Computed values

According to HSE06 hybrid DFT, Cd8S6SeTe (space group #160) has a conventional cell volume (hexagonal axes) of 1297 Å³ and a number of atoms in the cell of 48. According to HSE06 hybrid DFT, Cs2RbAsF6 (space group Fm-3m) has a cell volume V of 857.3 Å³ and a number of formula units Z of 4. According to r2SCAN+U, RbFeMo2O8 (space group P-3) has a unit cell volume (12 atoms) of 206.0 Å³. At the revPBE level, w-BN shows a volume of the unit cell (4 atoms) of 23.90 Å³ and a volume per atom of 5.974 Å³. At the r2SCAN meta-GGA level, Al4Ga2Sr3 (space group #187) shows a unit cell volume of 490.5 Å³ and a number of formula units Z of 2. According to PET-OMat-S (machine-learned potential), ScCoH2 (space group Pmmm) has a volume of the conventional unit cell of 37.48 Å³ and a number of atoms in the cell of 4. At the r2SCAN+rVV10 level, InSbS4 (space group #10) shows a unit-cell volume (6 atoms) of 138.0 Å³. At the r2SCAN meta-GGA level, SnZnY2 (space group #11) shows a unit cell volume (Z = 2) of 206.6 Å³. At the PBEsol+D3 level, In2SbAs (space group #115) shows a unit cell volume of 125.0 Å³ and a number of atoms in the cell of 4. At the DFT-LDA level, PbCa2Te3 (space group #71) shows a conventional cell volume of 372.6 Å³, a number of atoms in the cell of 12 and a volume per atom of 31.05 Å³. At the PET-OMAD-S (machine-learned potential) level, AlGaP2 (space group #156) shows a unit-cell volume of 243.6 Å³ and a number of formula units Z of 3. At the rSCAN level, Ta3TiB4 (space group Pm-3m) shows a conventional cell volume of 95.30 Å³ and a number of formula units Z of 1.